* trigonal Cs3AgMoWO8 (P3m1): HSE06 min. optical phonon freq. at Γ (imag. as negative) 29.31 cm-1
* Cs3In3(PO4)4 (C2/c): HSE06 calculated band gap 5.19 eV
* monoclinic La4Te3S4 (C2/m): r2SCAN+rVV10 and r2SCAN position of the strongest infrared absorption band 234 cm-1, integrated molar absorption coefficient of the strongest IR band 1682 km/mol, summed IR intensity ΣI_IR 4517 km/mol, highest infrared-active longitudinal optical mode frequency 301 cm-1
* hexagonal CaPd2In (P6_3/mmc): r2SCAN unscreened Drude plasma energy 5.87 eV, lowest unscreened intraband plasma energy over electric-field directions 4.46 eV, lowest-energy plasmon 10.47 eV, plasmonic figure of merit −ε′/ε″ at 633 nm 0.60, solar absorptance αs (opaque) 31 %, visible transmittance T_vis at a film thickness of 10 nm 43 %
* Sr3CaO4 (Pm-3m), +0.5% uniaxial strain along [001]: HSE06 calculated band gap 4.83 eV
* orthorhombic YPS (Pnma), hole-type charge carriers: r2SCAN+SOC (remark: The undoped crystal's own electrons and holes change the coefficient by 10 μV/K or more up to 10¹⁹ per cm³ at 600 K and up to 10²⁰ at 900 K, and the second set's often at heavier doping and lower temperature too. Those values, of which some even have their sign reversed, hang on the gap, and on giving electrons and holes the same relaxation time. r2SCAN usually makes a gap too narrow. HSE06 gives these bands a gap of 0.89 eV) Seebeck coefficient (1e+18 cm⁻³ doping, 900 K) -246 μV/K, Seebeck coefficient (1e+19 cm⁻³ doping, 900 K) -126 μV/K, Seebeck coefficient (1e+20 cm⁻³ doping, 900 K) 310 μV/K, Seebeck coefficient (1e+21 cm⁻³ doping, 900 K) 166 μV/K
* orthorhombic Hf2Co2Cu (Immm): r2SCAN calculated band gap with SOC 0.00 eV
* YScO3(001) covered by perovskite CaSnO3(001): r2SCAN+rVV10 with HSE06 band edges Ev(CaSnO3) - Ev(YScO3) -0.69 eV, Ec(CaSnO3) - Ec(YScO3) -2.79 eV